DFT results

[DFT (r2SCAN)] CaO5Ti2 (space group Pbam), (1 0 0) face, top layer 2 O, then Ca and TiO2, from the bulk band edges: surface electron affinity = 4.23 eV
[r2SCAN with hybrid band edges] 4H-SiC–La2Si2O7 interface (remark: a learned potential made the glass): hole barrier = 1.87 eV
[DFT (r2SCAN)] Y3AgIn5 (space group P31m), neutral In vacancy (9-fold site), 27-atom cell, from the pure elements: formation energy = 1.30 eV
[r2SCAN+rVV10] GdInTe2 (space group R-3m): mean electron effective mass = 0.66 electron masses
[DFT (r2SCAN)] GeSc6Se3Te2 (space group C2/m): calculated band gap = 0.00 eV
[r2SCAN+rVV10] F-43m GaN(100) on F-43m BP(100), fit 2: shortest distance across = 1.65 Å
[DFT (r2SCAN)] MoNpO6Sc (space group P4_2nm): net magnetic moment = 0.44 μB per atom
[r2SCAN + spin-orbit coupling] Ag2HgS2Se2Sn (space group Fmm2), valence-band holes (remark: The undoped crystal's own electrons and holes change the coefficient by 10 μV/K or more up to 10¹⁹ per cm³ at 300 K, up to 10²⁰ at 600 K and up to 10²⁰ at 900 K, and the second set's often at heavier doping and lower temperature too. Those values, of which some even have their sign reversed, hang on the gap, and on giving electrons and holes the same relaxation time. r2SCAN usually makes a gap too narrow. HSE06 gives these bands a gap of 0.59 eV): highest power factor over relaxation time (300 K) = 19 ×10¹⁰ W/(m K² s), highest power factor over relaxation time (600 K) = 46 ×10¹⁰ W/(m K² s), highest power factor over relaxation time (900 K) = 68 ×10¹⁰ W/(m K² s)
[hybrid DFT (HSE06)] NbS4Ta2Te2 (space group P3m1): sizes of the largest moments within atomic spheres (Nb) = 0.44 μB, sizes of the largest moments within atomic spheres (Ta) = 0.34 μB, sizes of the largest moments within atomic spheres (Te) = 0.12 μB
[r2SCAN+rVV10 shifted to the HSE06 gap] Cs2I6NaZr (space group C2/m): calculated onset above band gap = 0.23 eV, onset of direct absorption at 10 per μm = 3.89 eV, direct absorption at 589 nm = 0.22 per μm, efficiency of an ideal solar cell 0.5 μm thick by direct absorption = 11.1 %
[DFT (r2SCAN)] S6YYb3 (space group P2_1/m): sizes of spin moments (with spin-orbit coupling, Yb) = 0.64 μB
[SevenNet-l3i5 (machine-learned potential)] Al2AsIn3Sb4 (space group R3m), 3 GPa: lowest optical phonon at the zone centre (negative if imaginary) = 16.74 cm⁻¹